xenon (space group P6₃/mmc), external pressure of 4 GPa by PBEsol+D3(BJ) → effective mass of electrons 0.46 mₑ
Fe₃Co₂Ir₃ (space group R3̄m) by r2SCAN meta-GGA → net magnetic moment μ 2.1 μB per atom